crystal; space group; method; volume of the unit cell (Z = 2) [Å³]
CaIr2In7; I4/mmm; DFT (PBEsol); 446.4